Simulation summary

beta-GaS in P63/mmc, temperature: 300, mass of: S, mass: 79.0 by Boltzmann equation in r2SCAN+rVV10, with S's mass set to 79 => directionally averaged κ_L at room temperature from the r2SCAN phonon BTE with one element's mass altered 23.53 W/m·K, largest principal value of the r2SCAN BTE lattice thermal conductivity tensor at room temperature with the mass of one element artificially altered 34.21 W/m·K, minimum over directions of the lattice thermal conductivity κ_l at room temperature from r2SCAN Boltzmann transport with mass substitution on one element 2.17 W/m·K, ratio of κ_ph along the most conductive direction to that along the least conductive at room temperature with one element assigned a different mass (Boltzmann transport, r²SCAN meta-GGA) 15.75, direction-averaged κ_L at room temperature without isotope scattering (r2SCAN phonon BTE, modified atomic mass for one element) 24.49 W/m·K, r²SCAN BTE mode-averaged phonon linewidth normalized by frequency at room temperature with mass substitution on one element 0.60 %
kieserite-type MgSeO4·H2O, conduction electrons by HSE06 with spin–orbit coupling => thermoelectric power at room temperature and a carrier density of 1e+18 cm⁻³ -410 μV K⁻¹, thermoelectric power at room temperature and a carrier density of 1e+19 cm⁻³ -218 μV K⁻¹, thermoelectric power at room temperature and a carrier density of 1e+20 cm⁻³ -72 μV K⁻¹
TiGe2O6 in C2/c by DFT-r2SCAN => ΔH_f -2.27 eV per atom
TiGeTe6 in C2/m by r2SCAN with spin–orbit coupling (remark: The undoped crystal's own electrons and holes change the coefficient by 10 μV/K or more up to 10¹⁹ per cm³ at 600 K and up to 10²⁰ at 900 K, and the second set's often at heavier doping and lower temperature too. Those values, of which some even have their sign reversed, hang on the gap, and on giving electrons and holes the same relaxation time. r2SCAN usually makes a gap too narrow. HSE06 gives these bands a gap of 0.48 eV) => thermoelectric power of the undoped crystal at room temperature with density-of-states scattering -352 μV K⁻¹, thermoelectric power of the undoped crystal at 600 K with density-of-states scattering -112 μV K⁻¹, thermoelectric power of the undoped crystal at 900 K with density-of-states scattering -27 μV K⁻¹
Hf3CN2 in P-3m1 by DFT-r2SCAN => compression modulus 266 GPa
SrAlO(BO3) in Pccn, (110)-oriented surface, O termination above O and Al by DFT-r2SCAN => surface energy σ 0.68 J m-2
lead selenate in P21/c, temperature: 300 K by DFT-r2SCAN => wavenumber below which modes carry 50% of the heat in a polycrystal with 100 nm grains 38 cm^-1, wavenumber below which modes carry 90% of the heat in a polycrystal with 100 nm grains 402 cm^-1
BaSrB12 in Fm-3m by DFT-r2SCAN => compression modulus 151 GPa
Sr2PtGaN in P21/m by DFT-r2SCAN => compression modulus 51 GPa
CaZr2IrO8 in Cmmm by DFT-r2SCAN => Néel temperature 175 K, mean-field critical temperature 290 K, Curie–Weiss temperature -298 K, total magnon bandwidth W_mag 60 meV, speed of the fastest magnons 31 km s⁻¹, magnon velocity (minimum) 11 km s⁻¹
In(101) bonded to corundum-type Al2O3(11−20) by r2SCAN+rVV10 => equilibrium interfacial distance d_0 2.36 angstrom
W2MoMnB4 in Pmm2 by DFT-r2SCAN => real part of the dielectric function at 633 nm -0.95, imaginary part of the dielectric function at 633 nm 24